First-principles data

Crystal  Symmetry  Method  Remark  Result
VRu4Ga3  I4/mmm  r2SCAN  -  volume of the unit cell 214.2 Å³; number of formula units Z 2; volume per atom 13.39 Å³
Ba2SrSnO  P4/mmm  MS0  -  cell volume V (5 atoms) 155.3 Å³
Cs2BaSrBi2  P-4m2, tetragonal  PBEsol  -  cell volume V 303.5 Å³; number of formula units Z 1
Pd3Ni5  Pm, monoclinic  PBEsol  -  cell volume (8 atoms) 97.64 Å³; volume per atom 12.21 Å³
HgScAu  P-62m, hexagonal  r²SCAN+SOC  -  unit cell volume 177.8 Å³; number of atoms in the cell 9
UMoN4  P4/mmm, tetragonal  HSE06  -  unit cell volume 63.94 Å³; number of atoms in the cell 6
RbHgMnBr5  C2/c, monoclinic  r²SCAN+U+rVV10  -  conventional cell volume 1063 Å³; number of formula units Z 4
PuRu  Pm-3m  PBEsol  doubtful  volume of the conventional unit cell (Z = 1) 36.47 Å³; volume per atom 18.23 Å³